| Crystal | Symmetry | Functional | Result |
|---|---|---|---|
| PtFe$_{2}$ | No. 62 | r²SCAN | site moments (Pt) 0.38 μB |
| NiV2O6 | C2/c | r2SCAN+U | site moments (Ni) 1.70 μB; site moments (V) 0.05 μB |
| quadruple perovskite ThMn$_{4}$Cu$_{3}$O$_{12}$ | - | r2SCAN+U | site moments (Cu) -0.63 μB; site moments (Mn) 3.12 μB; site moments (O) -0.11 μB |
| Sc3Np(BO3)4 | R3 | r2SCAN+U | site moments (Np) 3.54 μB |
| GaNi$_{6}$Ca$_{12}$ | No. 204 | r²SCAN | site moments (Ni) 0.26 μB; site moments (Ga) 0.16 μB |
| Ba2MgReO6 | Fm-3m | r²SCAN | site moments (Re) 0.47 μB |
| Zr5Mn4Fe | P4/mmm | r²SCAN | site moments (Fe) 1.78 μB |
| RbRhVCl6 | P312 | r2SCAN+U+rVV10 | site moments (Rh) 0.08 μB; site moments (V) 2.43 μB |